Calculated properties

crystal	space group	functional	spin splitting between the valence band edges [eV]	E_CBM(opposite spin) − E_CBM [eV]
TlPbNpBr6	P-31c	r²SCAN+U	0.75	0.53
Ni(NO3)2	R-3	r²SCAN+U	0.62	0.05